{"compound": "monoclinic RbTlHgCl4", "space_group": "P21/m, #11", "method": "hybrid DFT (HSE06)", "computed smallest direct gap [eV]": 4.23, "computed Eg (with SOC) [eV]": 3.96, "computed SOC-corrected minimum direct gap [eV]": 4.21}